BaSrMgSbAs [Cmc21]
functional: r²SCAN+rVV10 and r²SCAN
remark: signs depend on the cell's orientation
piezoelectric stress constant (e15): 0.04 C m⁻²
piezoelectric stress constant (e24): -0.43 C m⁻²
piezoelectric stress constant (e31): 0.19 C m⁻²
piezoelectric stress constant (e32): -0.22 C m⁻²
piezoelectric stress constant (e33): 0.10 C m⁻²

Y3Pd2Au3 [P-62m]
functional: r²SCAN
CIELAB lightness: 72
a* (CIELAB colour): 8
CIELAB b* (+ yellow, − blue): -1
CIELAB chroma: 8

SrFe2Cl8 [C2/c]
functional: r²SCAN+U+rVV10
energy separation to the next valence band of the same spin: 0.00 eV

La2RuN3 [Immm]
functional: r²SCAN
Néel transition temperature: 285 K
T_MF: 710 K
Curie–Weiss temperature: -383 K
spin wave (SW) bandwidth W_SW: 226 meV
maximum magnon velocity v_max: 120 km/s

SrAgSF [P4/nmm], La_Sr
functional: HSE06
remark: further charges may be stable; The perfect crystal gains by a distortion that a defect or a carrier set off in another calculation, so it is probably unstable at 0 K, and these numbers are for the undistorted form
(0/+) charge transition level above the VBM: 2.30 eV
(0/+) charge transition level below the CBM: 0.01 eV

MgO [Fm-3m], Ti_Mg–Ga_Mg complex
functional: r²SCAN
metastable (0/+) charge transition level above the VBM: 4.61 eV
metastable (−/0) charge transition level above the VBM: 4.89 eV

Sr2Tc2Si2C [C2/m]
functional: r²SCAN
interband part of Im ε(ω) at a photon energy of 3 eV: 10
interband part of Im ε(ω) at a photon energy of 5 eV: 5.6

CdSiP2 [I-42d]
functional: r²SCAN
Frohlich parameter (hole): 0.25
dimensionless Fröhlich coupling strength for conduction electrons: 0.25

FeCo3 [Pm-3m]
functional: r²SCAN
average Bader volume per Fe atom: 10.6 Å³
average Bader volume per Co atom: 11.2 Å³

Cu3NbO4 [I23]
functional: r²SCAN+U
G: 17 GPa
tensile modulus: 47 GPa

LiCr4Mo(CO)20(C2HNF2)3(CN)F2 [P1]
functional: r²SCAN+rVV10
B_0: 12 GPa

Sr2AgHg [Amm2]
functional: r²SCAN
plasma frequency: 3.78 eV
root-mean-square Fermi velocity: 5.19 ×10⁵ m/s
ρλ: 20.2 ×10⁻¹⁶ Ω m²
lowest plasma frequency ω_p: 3.38 eV
ω_p,max: 4.29 eV
resistivity scaling figure of merit ρλ for the best axis: 17.2 ×10⁻¹⁶ Ω m²